{"compound": "hexagonal MnFeGe", "method": "r²SCAN + SOC", "magnetic anisotropy constant K [MJ/m³]": 0.67, "magnetocrystalline anisotropy energy [meV per magnetic atom]": 0.082, "anisotropy field [T]": 0.99, "magnetic hardness parameter √(K/(μ₀M_s²))": 0.54, "theoretical limit of the magnetic energy product (BH)_max [kJ/m³]": 571, "spin-only saturation magnetization μ₀M_s [T]": 1.69}